Zr2TiPt9 (P4/mmm); r2SCAN; DOS(E_F) 0.15 per eV per atom
Sc-Zn-Ga compound Sc6Zn5Ga (Cmmm); r2SCAN; DOS(E_F) 0.75 per eV per atom
Zr-Fe-Co compound ZrFeCo2 (R-3m); r2SCAN; DOS(E_F) 0.99 per eV per atom
La-Ag-Ga compound La2AgGa2 (C2/m); r2SCAN; DOS(E_F) 0.69 per eV per atom
BaPtAuIn (R3m); r2SCAN; DOS(E_F) 0.48 per eV per atom
Ce-Ni-Sn compound CeNiSn (Pnma); r2SCAN; DOS(E_F) 1.05 per eV per atom
barium strontium aluminum germanide Ba2SrAlGe2 (Ibam); r2SCAN; DOS(E_F) 0.32 per eV per atom
Ti3ZnN (Pm-3m); r2SCAN; DOS(E_F) 0.61 per eV per atom
platinum bismuth telluride Pt2Bi3Te (P2_1); r2SCAN+rVV10; DOS(E_F) 0.43 per eV per atom
Hf4Co3Ni (R-3m); r2SCAN; DOS(E_F) 0.61 per eV per atom
Zr-Rh-Pt compound Zr4RhPt (Cmmm); r2SCAN; DOS(E_F) 0.61 per eV per atom
HfPd7As2 (I4/mmm); r2SCAN; DOS(E_F) 0.46 per eV per atom